Computed values

Crystal  Space group  Functional  Mean-field ordering temperature excluding 4f moments [K]  θ_CW without 4f moments [K]  Magnon bandwidth [meV]  Speed of the fastest magnons [km s⁻¹]
MnNd4OSe6  P6_3mc  DFT-r2SCAN  111  -124  11  5.7